DFT results

CsBaPS₄ in Pnma, calculated at 300 K; r2SCAN+rVV10; Λ_median of heat-carrying phonons: 13 nm; κ-weighted median phonon speed: 1.6 km/s; median lifetime of the phonons responsible for heat conduction: 8.3 ps